Q: What does DFT-r2SCAN give for tetragonal AuI (P4_2/ncm)?
A: The total spin moment is 0.00 μB/formula unit.